DFT results

formula; space group; method; remark; result
CaW2O6; Pmn21; DFT (r2SCAN); -; "E above hull 70 meV/atom; cohesive energy 6.44 eV atom⁻¹; total DOS at the Fermi energy 0.23 per eV per atom; bare Sommerfeld coefficient 4.95 mJ/(mol K²); theoretical density 7.40 g/cc; formation energy per atom including spin-orbit coupling -2.539 eV atom⁻¹"
monoclinic Tc2NiNaO8; C2/m, no. 12; r2SCAN+U; -; "E above hull 57 meV/atom; total DOS at the Fermi energy 0.29 per eV per atom; bare Sommerfeld coefficient 8.2 mJ/(mol K²); theoretical density 3.94 g/cc"
tetragonal NiBa2AsN; P4/mmm, no. 123; DFT (r2SCAN); -; "E above hull 73 meV/atom; cohesive energy 4.09 eV atom⁻¹; total DOS at the Fermi energy 0.32 per eV per atom; bare Sommerfeld coefficient 3.80 mJ/(mol K²); theoretical density 5.82 g/cc"
FePd5As; P4/mmm; DFT (r2SCAN); -; "E above hull 0.0 meV/atom; cohesive energy 4.31 eV atom⁻¹; total DOS at the Fermi energy 0.26 per eV per atom; bare Sommerfeld coefficient 4.27 mJ/(mol K²); theoretical density 10.27 g/cc"
Hf4CO; P21/c; DFT (r2SCAN); -; "E above hull 62 meV/atom; cohesive energy 7.28 eV atom⁻¹; total DOS at the Fermi energy 0.31 per eV per atom; bare Sommerfeld coefficient 4.32 mJ/(mol K²); theoretical density 13.07 g/cc; formation energy per atom including spin-orbit coupling -1.297 eV atom⁻¹"
orthorhombic Al2CuSr; Cmcm, no. 63; DFT (r2SCAN); -; "E above hull 0.0 meV/atom; cohesive energy 3.55 eV atom⁻¹; total DOS at the Fermi energy 0.40 per eV per atom; bare Sommerfeld coefficient 3.80 mJ/(mol K²); theoretical density 3.93 g/cc"
monoclinic Ru3Rb8O8; C2/m, no. 12; r2SCAN+rVV10; -; "E above hull 78 meV/atom; cohesive energy 3.86 eV atom⁻¹; total DOS at the Fermi energy 0.55 per eV per atom; bare Sommerfeld coefficient 24.5 mJ/(mol K²); theoretical density 4.15 g/cc"
trigonal Sn7Mg12Sr2; P-3, no. 147; DFT (r2SCAN); -; "E above hull 15 meV/atom; cohesive energy 2.60 eV atom⁻¹; total DOS at the Fermi energy 0.12 per eV per atom; bare Sommerfeld coefficient 5.9 mJ/(mol K²); theoretical density 3.98 g/cc; formation energy per atom including spin-orbit coupling -0.363 eV atom⁻¹"
tetragonal Al2ZnV; P4/mmm, no. 123; DFT (r2SCAN); -; "E above hull 45 meV/atom; cohesive energy 3.55 eV atom⁻¹; total DOS at the Fermi energy 0.34 per eV per atom; bare Sommerfeld coefficient 3.20 mJ/(mol K²); theoretical density 4.90 g/cc"
tetragonal Sn4IrLi; I4/mcm, no. 140; DFT (r2SCAN); -; "E above hull 0.0 meV/atom; cohesive energy 3.91 eV atom⁻¹; total DOS at the Fermi energy 0.20 per eV per atom; bare Sommerfeld coefficient 2.88 mJ/(mol K²); theoretical density 8.96 g/cc; formation energy per atom including spin-orbit coupling -0.273 eV atom⁻¹"
tetragonal Pd7LaAs2; I4/mmm, no. 139; DFT (r2SCAN); -; "E above hull 76 meV/atom; cohesive energy 4.39 eV atom⁻¹; total DOS at the Fermi energy 0.41 per eV per atom; bare Sommerfeld coefficient 9.6 mJ/(mol K²); theoretical density 9.76 g/cc"
tetragonal Zn3Pt4Sr2Si; P-4m2, no. 115; DFT (r2SCAN); -; "E above hull 53 meV/atom; cohesive energy 4.34 eV atom⁻¹; total DOS at the Fermi energy 0.44 per eV per atom; bare Sommerfeld coefficient 10.4 mJ/(mol K²); theoretical density 10.22 g/cc; formation energy per atom including spin-orbit coupling -0.771 eV atom⁻¹"
monoclinic PuSc3Y2S6; C2/m, no. 12; DFT (r2SCAN); -; "E above hull 21 meV/atom; cohesive energy 5.61 eV atom⁻¹; total DOS at the Fermi energy 0.48 per eV per atom; bare Sommerfeld coefficient 13.6 mJ/(mol K²); theoretical density 5.30 g/cc; formation energy per atom including spin-orbit coupling -2.161 eV atom⁻¹"
tetragonal CoThGeN; P4/nmm, no. 129; DFT (r2SCAN); -; "E above hull 0.0 meV/atom; cohesive energy 5.86 eV atom⁻¹; total DOS at the Fermi energy 0.29 per eV per atom; bare Sommerfeld coefficient 2.68 mJ/(mol K²); theoretical density 9.01 g/cc; formation energy per atom including spin-orbit coupling -1.028 eV atom⁻¹"
cubic Zn2PtCo; Fm-3m, no. 225; DFT (r2SCAN); -; "E above hull 61 meV/atom; cohesive energy 3.66 eV atom⁻¹; total DOS at the Fermi energy 0.27 per eV per atom; bare Sommerfeld coefficient 2.52 mJ/(mol K²); theoretical density 12.03 g/cc; formation energy per atom including spin-orbit coupling -0.308 eV atom⁻¹"
orthorhombic Zn3AuHf4; Pmm2, no. 25; DFT (r2SCAN); -; "E above hull 52 meV/atom; cohesive energy 4.45 eV atom⁻¹; total DOS at the Fermi energy 0.71 per eV per atom; bare Sommerfeld coefficient 13.36 mJ/(mol K²); theoretical density 12.43 g/cc; formation energy per atom including spin-orbit coupling -0.304 eV atom⁻¹"
NiIrCu14; Amm2; DFT (r2SCAN); -; "E above hull 33 meV/atom; cohesive energy 4.11 eV atom⁻¹; total DOS at the Fermi energy 0.47 per eV per atom; bare Sommerfeld coefficient 17.8 mJ/(mol K²); theoretical density 10.2 g/cc; formation energy per atom including spin-orbit coupling 0.028 eV atom⁻¹"
Sc12Fe6Sn; Im-3; DFT (r2SCAN); -; "E above hull 95 meV/atom; cohesive energy 4.28 eV atom⁻¹; total DOS at the Fermi energy 0.85 per eV per atom; bare Sommerfeld coefficient 38.2 mJ/(mol K²); theoretical density 4.38 g/cc; formation energy per atom including spin-orbit coupling -0.091 eV atom⁻¹"
Zr32C31; Pm-3m; DFT (r2SCAN); -; "E above hull 0.0 meV/atom; cohesive energy 7.64 eV atom⁻¹; total DOS at the Fermi energy 0.14 per eV per atom; bare Sommerfeld coefficient 20.8 mJ/(mol K²); theoretical density 6.53 g/cc"
tetragonal InZn2Y5; I4/mcm, no. 140; DFT (r2SCAN); -; "E above hull 13 meV/atom; cohesive energy 3.62 eV atom⁻¹; total DOS at the Fermi energy 0.91 per eV per atom; bare Sommerfeld coefficient 17.12 mJ/(mol K²); theoretical density 5.37 g/cc"
orthorhombic Bi2Mg; Cmcm, no. 63; r2SCAN+rVV10; -; "E above hull 153 meV/atom; cohesive energy 2.32 eV atom⁻¹; total DOS at the Fermi energy 0.52 per eV per atom; bare Sommerfeld coefficient 3.63 mJ/(mol K²); theoretical density 8.66 g/cc; formation energy per atom including spin-orbit coupling -0.021 eV atom⁻¹"
tetragonal AuNiV; I4mm, no. 107; DFT (r2SCAN); -; "E above hull 85 meV/atom; cohesive energy 4.36 eV atom⁻¹; total DOS at the Fermi energy 0.49 per eV per atom; bare Sommerfeld coefficient 3.45 mJ/(mol K²); theoretical density 12.3 g/cc; formation energy per atom including spin-orbit coupling -0.137 eV atom⁻¹"
Pd3Pt3Al2; Pmmm; DFT (r2SCAN); -; "E above hull 38 meV/atom; cohesive energy 5.23 eV atom⁻¹; total DOS at the Fermi energy 0.81 per eV per atom; bare Sommerfeld coefficient 15.28 mJ/(mol K²); theoretical density 13.62 g/cc; formation energy per atom including spin-orbit coupling -0.651 eV atom⁻¹"
TaIrZn; P-62m; DFT (r2SCAN); -; "E above hull 35 meV/atom; cohesive energy 5.99 eV atom⁻¹; total DOS at the Fermi energy 0.72 per eV per atom; bare Sommerfeld coefficient 5.07 mJ/(mol K²); theoretical density 15.97 g/cc; formation energy per atom including spin-orbit coupling -0.480 eV atom⁻¹"
monoclinic Am3Fe4SrO12; Pm, no. 6; r2SCAN+U; -; "E above hull 31 meV/atom; total DOS at the Fermi energy 0.42 per eV per atom; bare Sommerfeld coefficient 20.0 mJ/(mol K²); theoretical density 8.67 g/cc; formation energy per atom including spin-orbit coupling -2.536 eV atom⁻¹"
orthorhombic Zn4NiBa; Immm, no. 71; DFT (r2SCAN); -; "E above hull 115 meV/atom; cohesive energy 2.23 eV atom⁻¹; total DOS at the Fermi energy 0.46 per eV per atom; bare Sommerfeld coefficient 6.54 mJ/(mol K²); theoretical density 6.08 g/cc"
Sr6InSi2; Immm; DFT (r2SCAN); -; "E above hull 54 meV/atom; cohesive energy 2.90 eV atom⁻¹; total DOS at the Fermi energy 0.65 per eV per atom; bare Sommerfeld coefficient 13.68 mJ/(mol K²); theoretical density 3.52 g/cc"
tetragonal KBr2Cl4; I-42d, no. 122; r2SCAN+rVV10; -; "E above hull 88 meV/atom; cohesive energy 2.00 eV atom⁻¹; total DOS at the Fermi energy 0.57 per eV per atom; bare Sommerfeld coefficient 9.38 mJ/(mol K²); theoretical density 2.68 g/cc"
Zr2Ni2Pd2InAl; P-4m2; DFT (r2SCAN); -; "E above hull 69 meV/atom; cohesive energy 4.99 eV atom⁻¹; total DOS at the Fermi energy 0.69 per eV per atom; bare Sommerfeld coefficient 12.96 mJ/(mol K²); theoretical density 8.46 g/cc"
tetragonal TmTe2; P4/nmm, no. 129; r2SCAN+rVV10; 4f levels left out; "E above hull 74 meV/atom; total DOS at the Fermi energy 0.15 per eV per atom; bare Sommerfeld coefficient 1.08 mJ/(mol K²); theoretical density 8.39 g/cc; formation energy per atom including spin-orbit coupling -1.273 eV atom⁻¹"
tetragonal La4Sr2Sb3O2; I4/mmm, no. 139; r2SCAN+rVV10; -; "E above hull 33 meV/atom; cohesive energy 5.17 eV atom⁻¹; total DOS at the Fermi energy 0.25 per eV per atom; bare Sommerfeld coefficient 6.5 mJ/(mol K²); theoretical density 5.91 g/cc; formation energy per atom including spin-orbit coupling -1.997 eV atom⁻¹"
monoclinic In2AgZr2; C2/m, no. 12; DFT (r2SCAN); -; "E above hull 123 meV/atom; cohesive energy 4.03 eV atom⁻¹; total DOS at the Fermi energy 0.57 per eV per atom; bare Sommerfeld coefficient 6.75 mJ/(mol K²); theoretical density 8.12 g/cc"